First-principles data

Crystal	Symmetry	System	Method	Formation energy per atom [eV atom⁻¹]
Cs2RbAg3Sb2	R-3m	-	r2SCAN+rVV10	-0.39
Ta2NbW8	C2/m	-	r2SCAN meta-GGA	-0.07
RbGeNbS5	P-1	-	r2SCAN+rVV10	-0.98
Zr3GaC	Cmcm	-	r2SCAN meta-GGA	-0.78
MgCu2-type GdAl2	-	-	BEEF-vdW	-0.53
Li2CaUF8	I-4	-	r2SCAN+U	-3.82
CsRbSc4Hf6N12	P2/m	-	r2SCAN meta-GGA	-1.82
Si0.633Tc0.367C	F-43m	chemically disordered alloy	r2SCAN meta-GGA	0.21